Simulation summary

* caesium fluorochromate (CsCrO₃F) (#9): r2SCAN effective mass of electrons at an angle of 2° to the normal of the (100) plane 11 m_e, electron effective mass at 2° from the c axis 12 m_e, electron effective mass along [010] 26 m_e
* Ac₂PH₂Cl (#164): r2SCAN in-plane (ab) electron effective mass 0.43 m_e, me*[001] 0.42 m_e
* C₂₄H₁₈Cl₄Mn₂N₁₂ (#2): r2SCAN+rVV10 effective mass of electrons at an angle of 6° to the crystallographic b axis 41 m_e
* AgP₁₅ (#2): r2SCAN+rVV10 electron mass 30° off the a-axis 0.62 m_e, electron effective mass at 20° from the c axis 0.90 m_e, me* at 28° from the (010) plane normal 1.7 m_e
* K₂VBr₄Cl₂ (#12): r2SCAN+U+rVV10 effective mass of electrons at an angle of 15° to the normal of the (100) plane 2.4 m_e, electron mass transverse to that direction 3.2 m_e
* Na4GaBr5 (C2/m): r2SCAN+rVV10 electron effective mass along [010] 0.60 m_e, electron effective mass at 16° from the c axis 1.3 m_e, effective mass of electrons at an angle of 16° to the normal of the (100) plane 2.2 m_e
* TlSnVBr₆ (#149): r2SCAN+U+rVV10 in-plane (ab) electron effective mass 5.1 m_e, me*[001] 38 m_e
* ZnBeTe2 (I-42d): r2SCAN+rVV10 in-plane (ab) electron effective mass 0.27 m_e, me*[001] 1.6 m_e
* LaAg₅Te₄ (#71): r2SCAN+rVV10 electron effective mass along the a axis 0.036 m_e, electron effective mass along [010] 0.063 m_e, me*[001] 0.12 m_e
* C5H7Cl3O (P21/c): r2SCAN+rVV10 electron effective mass along the a axis 1.9 m_e, electron effective mass along [010] 12 m_e, effective mass of electrons along the ab-plane normal 12 m_e
* Cs₂CuVSe₄ (#70): r2SCAN+rVV10 electron effective mass along the a axis 1.7 m_e, me*[001] 4.4 m_e, electron effective mass along [010] 4.9 m_e
* BiMn₂O₂(AsO₄) (#62): r2SCAN+U electron effective mass along [010] 0.50 m_e, me*[001] 0.90 m_e
* MgNiAl₄O₈ (#160): r2SCAN+U in-plane (ab) electron effective mass 0.42 m_e, me*[001] 0.38 m_e
* Ra₂SrTi₃O₉ (#35): r2SCAN electron effective mass along the a axis 0.50 m_e, electron effective mass along [010] 0.51 m_e, me*[001] 21 m_e
* WBr2Cl2 (C2/m): r2SCAN+U+rVV10 electron effective mass along the a axis 1.8 m_e, electron effective mass along [010] 3.6 m_e
* Cs₂Dy₂HfS₆ (#12): r2SCAN+rVV10 electron effective mass along [010] 0.36 m_e, electron effective mass me* at 16° to [101] 0.77 m_e, electron effective mass me* at 2° to [101̄] 1.7 m_e
* Cs₂PuI₅Cl (#107): r2SCAN+rVV10 in-plane (ab) electron effective mass 6.1 m_e, me*[001] 20 m_e
* Ca2CrTa2O8 (P-1): r2SCAN+U electron mass 2° off the a-axis 6.5 m_e, electron effective mass me* at 19° to [011̄] 16 m_e, electron effective mass me* at 5° to [011] 35 m_e
* Ba₅Si₂N₆ (#15): r2SCAN electron effective mass me* at 10° to [101̄] 0.54 m_e, electron effective mass along [010] 0.65 m_e, electron effective mass me* at 7° to [101] 0.70 m_e
* LiFeP2O7 (P21): r2SCAN+U electron mass 2° off the a-axis 18 m_e
* TlVW₂O₈ (#164): r2SCAN+U in-plane (ab) electron effective mass 18 m_e
* NaBa₂Al₂H₁₁ (#139): r2SCAN in-plane (ab) electron effective mass 0.49 m_e, me*[001] 0.94 m_e
* CsNaZrSe₃ (#63): r2SCAN+rVV10 me*[001] 0.32 m_e, electron effective mass along the a axis 0.62 m_e, electron effective mass along [010] 9.7 m_e
* CmSiS₃ (#14): r2SCAN effective mass of electrons at an angle of 24° to the normal of the (100) plane 22 m_e, electron effective mass along [010] 28 m_e, electron effective mass me* at 3° to [101̄] 31 m_e
* MnSn2F6 (C2/c): r2SCAN+U+rVV10 me* along [101̄] 0.71 m_e, electron m* at 28° relative to the a–b plane normal 1.1 m_e, electron effective mass along [010] 1.5 m_e
* NdYI₆ (#5): r2SCAN+rVV10 electron effective mass along [010] 0.65 m_e, electron effective mass me* at 9° to [101] 0.77 m_e, electron effective mass me* at 10° to [101̄] 1.5 m_e
* CeCmZr₂O₇ (#74): r2SCAN+U electron effective mass along [010] 0.74 m_e, me*[001] 0.81 m_e, electron effective mass along the a axis 0.82 m_e
* K2Np3O8(TeO3)2 (P-1): r2SCAN electron effective mass me* at 20° to [11̄1̄] 7.5 m_e, electron effective mass me* at 4° to [111] 22 m_e
* KRhSnO4 (Imma): r2SCAN me*[001] 0.72 m_e, electron effective mass along the a axis 1.1 m_e, electron effective mass along [010] 1.2 m_e
* C₄H₆B₁₂Cs₂I₁₂N₂ (#12): r2SCAN+rVV10 electron m* at 14° relative to the a–b plane normal 0.48 m_e, electron effective mass along [010] 0.56 m_e, electron mass 14° off the a-axis 0.96 m_e
* LiGa(CO₃)₂ (#148): r2SCAN in-plane (ab) electron effective mass 0.72 m_e, me*[001] 1.4 m_e
* K₂TlRuCl₆ (#2): r2SCAN+rVV10 me* along [111̄] 0.91 m_e, electron effective mass me* at 8° to [11̄1] 3.5 m_e